With r²SCAN, we obtain for palladium dioxide (PdO2) (space group Pnnm, #58) an electron polaron coupling constant α of 0.083, an electron polaron binding energy of 5.1 meV, an effective mass of the electron polaron of 1.7 m0, a hole polaron coupling constant (Froehlich alpha) of 0.065, a polaron binding energy E_p (holes) of 4.2 meV and a polaron-renormalised hole mass of 1.2 m0.
With r²SCAN, we obtain for melilite-type MgBa2Ge2O7 an electron polaron coupling constant α of 2.47, an electron polaron binding energy of 123 meV, an effective mass of the electron polaron of 0.68 m0 and a mean LO phonon frequency ω_LO of 48 meV.
With r²SCAN, we obtain for Li3BS3 (space group Pnma) an electron polaron coupling constant α of 2.70, an electron polaron binding energy of 147 meV, an effective mass of the electron polaron of 2.8 m0, a hole polaron coupling constant (Froehlich alpha) of 2.74, a polaron binding energy E_p (holes) of 148 meV and a polaron-renormalised hole mass of 2.8 m0.
With r²SCAN, we obtain for Bi2O6Se (space group Ccce, #68) an electron polaron coupling constant α of 2.28, an electron polaron binding energy of 111 meV, an effective mass of the electron polaron of 0.83 m0 and a mean LO phonon frequency ω_LO of 48 meV.
Calculations on Rb2PtCl6 (space group Fm-3m) with r2SCAN+rVV10 and r2SCAN yield an electron polaron coupling constant α of 3.10, an electron polaron binding energy of 46 meV, an effective mass of the electron polaron of 1.3 m0, a hole polaron coupling constant (Froehlich alpha) of 7.21 and a mean LO phonon frequency ω_LO of 14 meV.